monoclinic Li2IrTeSe5 (P21/m, monoclinic)
functional: r2SCAN+rVV10
calculated band gap: 0.99 eV

monoclinic SrBO2(OH) (P21/c, monoclinic)
functional: r2SCAN meta-GGA
field gradient Vzz (Sr): -4.92 ×10²¹ V/m²
field gradient's asymmetry (Sr): 0.29
quadrupole coupling size (Sr): 36.3 MHz
highest NQR line (Sr): 6.00 MHz
field gradient Vzz (H): 2.12 ×10²¹ V/m²
field gradient's asymmetry (H): 0.13

monoclinic K2NaScBr6 (P21/c, monoclinic)
functional: r2SCAN+rVV10
energy of formation: -1.96 eV/atom

Hf4Zr3N (P1)
functional: r2SCAN meta-GGA
net moment: 0.00 μB/atom

orthorhombic C2HCl5 (Pnma, orthorhombic), 1.5 GPa
functional: optB88-vdW
volume: 19.3 Å³/atom

a-Be2P2O7 gate dielectric on 4H-SiC
functional: dielectric-dependent PBE0
remark: a learned potential made the glass
calculated insulator gap: 9.626 eV

CdBr2 on BiTeCl
functional: r2SCAN+rVV10
binding energy: 8.79 meV/Å²
spacing: 3.37 Å
interface dipole: -0.0109 eV

Cs4RuO4 (I4/m), (100) surface, 8.5 Å film
functional: DFT (PBEsol)
remark: not the ground state
surface electron affinity: 1.19 eV